DFT results

According to r2SCAN, Pd8Cu2In (C2/m) has a R at λ = 450 nm of 57 %, a R at λ = 550 nm of 61 %, a R at λ = 633 nm of 65 % and a R at λ = 650 nm of 65 %.
At the PET-OMAD-S (machine-learned potential) level, Hf2ScN (P63/mmc) (-2.4% uniaxial strain along [11-20]) shows a wavenumber of the lowest-lying optical phonon at the Brillouin zone centre (negative if imaginary) of 34.67 cm-1.
At the HSE06 level, CoRh12Ir3 (P4/mmm) shows a theoretical electronic band gap of 0.00 eV.
At the HSE06 + spin-orbit coupling level, conduction electrons in Rb3OBr (Pm-3m) shows a Seebeck coefficient S at T = 600 K and doping concentration 1e+18 cm⁻³ of -458 μV K⁻¹, a Seebeck coefficient S at T = 600 K and doping concentration 1e+19 cm⁻³ of -264 μV K⁻¹ and a Seebeck coefficient S at T = 600 K and doping concentration 1e+20 cm⁻³ of -101 μV K⁻¹.
At the r2SCAN level, Y3ScO6 (R-3) shows a ν of the strongest IR band of 336 cm-1, an integrated IR intensity (strongest peak) of 2004 km/mol, a sum of IR intensities of 9068 km/mol and a highest polar longitudinal optical phonon frequency of 652 cm-1.
At the BLYP level, Cu6Si2N (Fm-3m) (remark: doubtful: it includes the strain energy of another functional's geometry) shows a formation energy of 0.38 eV/atom.
At the PBEsol level, InScMo2O8 (P-3m1) shows an atomic volume of 17.6 Å³/atom.
According to r2SCAN+rVV10 with HSE06 band edges, V_{C} in cesium selenocyanate (CsSeCN) (Pnma) has a zero-phonon transition energy for hole capture by the q = -1 defect of 3.07 eV.